Simulation summary

## Te3SeO8 [P-1], V_Se defect
r²SCAN+rVV10 with HSE06 band edges results
remark: further charges may be stable; From another starting structure this defect rearranged the whole cell, so a lower form exists, its energies are upper limits, and its levels may be wrong
transition level ε(+1/0) measured from the VBM: 0.65 eV
transition level ε(+1/0) measured down from the CBM: 3.31 eV
transition level ε(0/-2) measured from the VBM: 1.62 eV
transition level ε(0/-2) measured down from the CBM: 2.34 eV
transition level ε(-2/-4) measured from the VBM: 1.80 eV
transition level ε(-2/-4) measured down from the CBM: 2.17 eV

## RuSi4P4 [P1], V_P defect, 1a (0.16, 0.02, 0.32)
r²SCAN with HSE06 band edges results
transition level ε(-2/-3) measured from the VBM: 1.91 eV
transition level ε(-2/-3) measured down from the CBM: 0.34 eV

## lanthanum oxyselenide [P-3m1], N_Se defect
DFT-HSE06 results
transition level ε(+1/0) measured from the VBM: 0.86 eV
transition level ε(+1/0) measured down from the CBM: 2.52 eV
transition level ε(0/-1) measured from the VBM: 1.08 eV
transition level ε(0/-1) measured down from the CBM: 2.30 eV

## Ge(TeO3)2 [P21/c], Pm on Te's site
DFT-HSE06 results
remark: further charges may be stable; 4f levels left out
transition level ε(+2/+1) measured from the VBM: 1.36 eV
transition level ε(+2/+1) measured down from the CBM: 4.02 eV
transition level ε(+1/-1) measured from the VBM: 1.71 eV
transition level ε(+1/-1) measured down from the CBM: 3.66 eV

## amorphous Si3N4, interstitial Ti, mean over sites
DFT-r2SCAN results
remark: the same calculation in HSE06 failed its lab check in oxides; a learned potential made the glass
transition level ε(+3/+2) measured from the VBM: 0.38 eV
transition level ε(+2/+1) measured from the VBM: 1.47 eV
transition level ε(+1/0) measured from the VBM: 1.71 eV
transition level ε(+3/+1) measured from the VBM: 0.93 eV
transition level ε(+2/0) measured from the VBM: 1.59 eV

## orthorhombic antimony triselenide, Co_Sb defect, 4c site (0.36, 0.25, 0.96)
r²SCAN+rVV10 with HSE06 band edges results
transition level ε(+1/0) measured from the VBM: 0.11 eV
transition level ε(+1/0) measured down from the CBM: 1.29 eV
transition level ε(0/-1) measured from the VBM: 0.46 eV
transition level ε(0/-1) measured down from the CBM: 0.95 eV
transition level ε(-1/-2) measured from the VBM: 1.35 eV
transition level ε(-1/-2) measured down from the CBM: 0.06 eV

## magnesium pyrosulfate [P-1], Li_Mg defect, 1a (0, 0, 0)
DD-RSH-CAM results
remark: further charges may be stable
transition level ε(0/-1) measured from the VBM: 3.14 eV
transition level ε(0/-1) measured down from the CBM: 8.30 eV

## Zr3O3N2 [Cmcm], V_Zr defect, 4c site (0, 0.19, 0.25)
r²SCAN with HSE06 band edges results
transition level ε(+2/+1) measured from the VBM: 1.66 eV
transition level ε(+2/+1) measured down from the CBM: 2.42 eV
transition level ε(+1/0) measured from the VBM: 1.92 eV
transition level ε(+1/0) measured down from the CBM: 2.16 eV
transition level ε(0/-4) measured from the VBM: 2.26 eV
transition level ε(0/-4) measured down from the CBM: 1.82 eV

## alpha-Zn2V2O7 [C2/c], interstitial H
r²SCAN with HSE06 band edges results
transition level ε(+1/0) measured from the VBM: 2.73 eV
transition level ε(+1/0) measured down from the CBM: 1.30 eV

## SrBiS2F [P4/nmm], S_F defect
r²SCAN+rVV10 with HSE06 band edges results
remark: By its imaginary polar vibration the perfect crystal would distort at 0 K, and these numbers are for the undistorted form
transition level ε(+3/+2) measured from the VBM: 0.63 eV
transition level ε(+3/+2) measured down from the CBM: 0.59 eV
transition level ε(+2/+1) measured from the VBM: 1.11 eV
transition level ε(+1/-1) measured from the VBM: 1.13 eV

## Ba2GeSb4S10 [P42/mbc], Te on Sb's site, site 8h at 0.13 0.41 0
DFT-HSE06 results
transition level ε(+1/-1) measured from the VBM: 1.07 eV
transition level ε(+1/-1) measured down from the CBM: 0.78 eV

## CaB2C2 [I4/mcm], N_C defect
r²SCAN with HSE06 band edges results
transition level ε(+1/0) measured from the VBM: 0.97 eV
transition level ε(+1/0) measured down from the CBM: 0.03 eV

## stannite Cu2CdSiTe4, V_Cd defect
r²SCAN+rVV10 with HSE06 band edges results
remark: further charges may be stable
transition level ε(0/-1) measured from the VBM: 0.04 eV
transition level ε(0/-1) measured down from the CBM: 1.25 eV
transition level ε(-1/-2) measured from the VBM: 0.16 eV
transition level ε(-1/-2) measured down from the CBM: 1.13 eV

## ferroelectric orthorhombic hafnia, Ti_Hf defect
DFT-HSE06 results
transition level ε(+1/0) measured from the VBM: 0.50 eV
transition level ε(+1/0) measured down from the CBM: 5.59 eV
transition level ε(0/-1) measured from the VBM: 3.72 eV
transition level ε(0/-1) measured down from the CBM: 2.36 eV
transition level ε(-1/-2) measured from the VBM: 5.21 eV
transition level ε(-1/-2) measured down from the CBM: 0.87 eV

## Cu10Te4S13 [Cm], V_Te defect, 2a (0.7, 0, 0.47)
r²SCAN with HSE06 band edges results
remark: further charges may be stable
transition level ε(+1/0) measured from the VBM: 0.55 eV
transition level ε(+1/0) measured down from the CBM: 0.70 eV

## HfSnS3 [Pnma], vanadium dopant on a Hf site
DFT-HSE06 results
transition level ε(0/-1) measured from the VBM: 0.20 eV
transition level ε(0/-1) measured down from the CBM: 1.47 eV
transition level ε(-1/-2) measured from the VBM: 1.30 eV
transition level ε(-1/-2) measured down from the CBM: 0.37 eV

## Ca4Ta2O9 [P2_1/c], Li_Ca defect, crystallographic site 4e, x/a = 0.38, y/b = 0.02, z/c = 0.07
DD-RSH-CAM results
transition level ε(+1/0) measured from the VBM: 1.95 eV
transition level ε(+1/0) measured down from the CBM: 5.09 eV
transition level ε(0/-1) measured from the VBM: 2.08 eV
transition level ε(0/-1) measured down from the CBM: 4.97 eV

## silicon, Sb_Si–Si_i complex
DFT-r2SCAN results
remark: Sb_Si–Si_i(+1) is lower with its parts further apart
transition level ε(+2/+1) measured from the VBM: 0.28 eV
transition level ε(+1/0) measured from the VBM: 0.53 eV

## VO(PO4) [P4/n], Cl on O's site, site 2c at 0.25 0.25 0.75
r²SCAN+rVV10 with HSE06 band edges results
remark: further charges may be stable
transition level ε(+1/0) measured from the VBM: 1.56 eV
transition level ε(+1/0) measured down from the CBM: 1.54 eV

## Dion–Jacobson layered perovskite CsBa2Ta3O10, H_i defect
r²SCAN with HSE06 band edges results
transition level ε(+1/0) measured from the VBM: 3.37 eV
transition level ε(+1/0) measured down from the CBM: 0.01 eV

## zirconium trisulfide [P2_1/m], As_S defect, crystallographic site 2e, x/a = 0.03, y/b = 0.25, z/c = 0.83
DD-RSH-CAM results
transition level ε(+3/+2) measured from the VBM: 0.18 eV
transition level ε(+3/+2) measured down from the CBM: 2.06 eV
transition level ε(+2/+1) measured from the VBM: 0.67 eV
transition level ε(+2/+1) measured down from the CBM: 1.57 eV
transition level ε(+1/0) measured from the VBM: 1.30 eV
transition level ε(+1/0) measured down from the CBM: 0.94 eV

## strontium dialuminate [C2/c], V_Al defect, site (0.12, 0.44, 0.77), multiplicity 8, Wyckoff letter f
DFT-HSE06 results
remark: further charges may be stable
transition level ε(+2/+1) measured from the VBM: 0.34 eV
transition level ε(+2/+1) measured down from the CBM: 5.21 eV
transition level ε(+1/0) measured from the VBM: 0.49 eV
transition level ε(+1/0) measured down from the CBM: 5.06 eV
transition level ε(0/-2) measured from the VBM: 1.62 eV
transition level ε(0/-2) measured down from the CBM: 3.93 eV

## huntite (CaMg3(CO3)4), Li_Mg defect
DFT-HSE06 results
remark: further charges may be stable
transition level ε(0/-1) measured from the VBM: 0.88 eV
transition level ε(0/-1) measured down from the CBM: 6.16 eV

## rutile TiO2 [P42/mnm], V on Ti's site
r²SCAN with HSE06 band edges results
transition level ε(+1/0) measured from the VBM: 1.82 eV
transition level ε(+1/0) measured down from the CBM: 1.56 eV
transition level ε(0/-1) measured from the VBM: 2.31 eV
transition level ε(0/-1) measured down from the CBM: 1.07 eV
transition level ε(-1/-2) measured from the VBM: 2.86 eV
transition level ε(-1/-2) measured down from the CBM: 0.52 eV